Formula & Space group & Case & Method & Valence band maximum below the vacuum level [eV] \\
\hline
PbCd2STe2 & P3m1 & (11-20) surface, 9.3 Å film & sX-LDA & 5.43 \\